## AgPbCl₃ [Pm]
SevenNet-0 (machine-learned potential) results
volume of the conventional unit cell (5 atoms): 170.0 Å³
volume per atom: 34.00 Å³